DFT results

| Crystal | Symmetry | Method | Result |
|---|---|---|---|
| tetragonal MgCoMn2B | P4/mmm | HSE06 | unit cell volume (5 atoms) 69.83 Å³; volume per atom 13.97 Å³ |
| Ti10AuSn6 | P-31m | r2SCAN | unit cell volume (Z = 1) 322.7 Å³ |
| monoclinic Mg6Pd8SbAs | P2/m | r2SCAN | unit cell volume 255.7 Å³; number of formula units Z 1 |
| tetragonal KAlO2 | P4_12_12 | r²SCAN+rVV10 | unit cell volume (16 atoms) 231.2 Å³ |
| orthorhombic LuTa3B5 | Cmcm | PBE | unit cell volume 401.8 Å³; number of formula units Z 4 |
| Sr3AlWN5 | C2/m | r2SCAN | unit cell volume (Z = 4) 660.4 Å³ |
| MgGaF5 | C2/c | r2SCAN | unit cell volume 329.3 Å³; number of atoms in the cell 28; volume per atom 11.76 Å³ |
| IrAsTe | Pca21 | PET-MAD-S 1.6 (machine-learned potential) | unit cell volume (Z = 4) 240.0 Å³ |
| RuSn2 | I4/mcm | r2SCAN | unit cell volume (Z = 4) 234.8 Å³; volume per atom 19.57 Å³ |
| rhombohedral PdHg2Zn2 | R-3m | PBEsol | unit cell volume (hexagonal axes, Z = 3) 251.2 Å³ |
| orthorhombic ThHfN2 | Pnma | r2SCAN | unit cell volume (16 atoms) 232.6 Å³ |
| trigonal Pd3TeS3Se2 | P3m1 | r²SCAN+D3(BJ) | unit cell volume (Z = 1) 170.7 Å³ |
| tetragonal CsNbO3 | P4mm | HSE06 | unit cell volume (Z = 1) 90.50 Å³ |
| TlAsSe2 | Cm | r2SCAN | unit cell volume 216.0 Å³; number of atoms in the cell 8; volume per atom 27.00 Å³ |
| tetragonal BaCu2Se2 | I4/mmm | r2SCAN | unit cell volume (Z = 2) 215.1 Å³; volume per atom 21.51 Å³ |
| Nb3O | R-3c | r2SCAN | unit cell volume (hexagonal axes) 357.1 Å³; number of formula units Z 6 |
| rhombohedral ordered In0.5Ga0.5As0.5Sb0.5 | R3m | PET-OMat-S (machine-learned potential) | unit cell volume (hexagonal axes) 357.6 Å³; number of atoms in the cell 12 |
| Heusler MnIr2Ga | - | r2SCAN | unit cell volume 221.8 Å³; number of formula units Z 4 |
| trigonal SrMgO2 | P3_121 | vdW-DF3-opt2 | unit cell volume 184.3 Å³; number of formula units Z 3 |
| ZrRu | Cmcm | PET-OMAD-S (machine-learned potential) | unit cell volume (Z = 8) 273.9 Å³ |
| rhombohedral CdZrF6 | R-3 | r2SCAN | unit cell volume (hexagonal axes, Z = 3) 415.4 Å³ |
| orthorhombic NbCrB | Pnma | r2SCAN | unit cell volume (Z = 4) 137.3 Å³; volume per atom 11.44 Å³ |
| trigonal Ca2SnS3 | P-3m1 | PBEsol | unit cell volume 138.8 Å³; number of formula units Z 1 |
| LuRu3B | Pm-3m | HSE06 | unit cell volume 70.74 Å³; number of formula units Z 1 |
| W3Mo | Fm-3m | HISS | unit cell volume 250.2 Å³; number of formula units Z 4 |
| monoclinic ordered Sn0.5Ge0.5O2 | P2_1/c | LDA | unit cell volume 114.8 Å³; number of atoms in the cell 12 |
| cubic ScAg3C | Pm-3m | SCAN | unit cell volume (5 atoms) 80.69 Å³ |
| Hg2STe | P3m1 | PBEsol | unit cell volume 119.9 Å³; number of atoms in the cell 4 |
| rhombohedral Ga2NAs | R3m | PBE+D3 | unit cell volume (hexagonal axes) 206.4 Å³; number of formula units Z 3; volume per atom 17.20 Å³ |
| tetragonal Ti3Co2Ga | P4/mmm | LDA | unit cell volume 78.61 Å³; number of atoms in the cell 6; volume per atom 13.10 Å³ |
| monoclinic Na2CuF6 | P2_1/c | r2SCAN | unit cell volume 228.2 Å³; number of atoms in the cell 18 |
| Hg3CdSe2Te2 | Pmm2 | PET-OMat-S (machine-learned potential) | unit cell volume 269.3 Å³; number of atoms in the cell 8 |